When Ti3Te (Pm-3n, #223) is calculated with PBE, the net magnetization is 0.00 μ_B/atom.

We ran r²SCAN on RbLiIn2O4 (R3m) and found that its net magnetization is 0.00 μ_B/atom.